First-principles data

Task: estimate the r²SCAN+rVV10 result for bismuth selenoiodide (Pnma).
Answer: unit cell volume (12 atoms) 396.2 Å³ and volume per atom 33.02 Å³

Q: What does r²SCAN+rVV10 give for MnNiO<sub>2</sub> (R-3m)?
A: The cell volume V (hexagonal axes, 12 atoms) is 116.2 Å³.